Compound & Space group & Method & Theoretical E$_{gap}$ with SO coupling [eV] \\
\hline
EuBiO$_2$(NO$_3$) & Cm, No. 8 & r²SCAN & 0.00 \\
Cu$_2$Ag$_3$Au$_3$ & Immm, No. 71 & r²SCAN & 0.00 \\